| compound | space group | case | method | remark | lowest optical-branch frequency at the BZ center (negative for an imaginary mode) [cm⁻¹] |
|---|---|---|---|---|---|
| CsAgAlF6 | C2, no. 5 | at the lattice parameters of RbAgAlF6 | DFT-r2SCAN | - | -47.71 |
| Ga3BN2P2 | P3m1, no. 156 | at the lattice parameters of Al3BN2P2 | DFT-PBEsol | - | 64.53 |
| CaPbC4N4S4 | C2 | - | DFT-PBEsol | - | 42.17 |
| W2AlNi | Pmm2 | - | MACE-MPA-0 (machine-learned potential) | - | -49.11 |
| Co2FeNi3 | P4/mmm, no. 123 | - | DFT-PBEsol | - | 113.8 |
| NS2O | P-1, no. 2 | 6 GPa | HSE06+D3(BJ) | - | 47.09 |
| Cd5STe4 | R3m | +1.6% uniaxial strain along [1-100], other dimensions held | DFT-HSE06 | - | 22.91 |
| Hg2Zn3S2Te3 | R3m, no. 160 | (10-10)-plane biaxial strain: -1% | Stillinger-Weber (force field) | - | 29.44 |
| RuPtAgAl | F-43m, no. 216 | - | DFT-r2SCAN | doubtful | 100.3 |
| HfNiSi3 | Cmmm, no. 65 | - | PET-OMat-S (machine-learned potential) | - | -41.89 |
| Ga5AlN4Sb2 | Pmm2, no. 25 | - | DFT-r2SCAN | - | -323.1 |
| L12 Pt3Ag | Pm-3m | +1% uniaxial strain along [110] | DFT-PBEsol | - | 121.1 |
| Lu3AuO6 | P-1 | on the lattice of Lu3CuO6 | DFT-HSE06 | - | 83.88 |
| C11b molybdenum digermanide | - | uniaxial strain ε = -2.4% along [100] | PET-MAD-S 1.6 (machine-learned potential) | - | 185.6 |
| Pd2CuSn | Fm-3m, no. 225 | - | DFT (LDA) | - | 129.7 |
| AgMn2TlTe4 | I-42m, no. 121 | - | DFT-PBEsol | - | 34.35 |
| LaAgOSe | P4/nmm, no. 129 | - | PBEsol+D3 | - | 62.06 |
| MoSi3C4 | P3m1, no. 156 | - | MACE-MPA-0 (machine-learned potential) | - | 113.3 |
| CsCuTe | P63/mmc, no. 194 | - | DFT-PBEsol | - | 31.19 |
| chalcopyrite copper indium telluride | - | (110)-plane biaxial strain: -1% | DFT-PBEsol | - | 46.61 |
| tin diselenide (SnSe2) | I-42d, no. 122 | - | GAM | - | 39.57 |
| tetragonal platinum(II) sulfide | - | 3 GPa | DFT-PBEsol | - | 108.0 |
| brownmillerite Sr2In2O5 | Ima2, no. 46 | - | DFT-PBEsol | - | 69.12 |
| SrNiCuGa | R3m, no. 160 | - | HSE03 | - | 68.19 |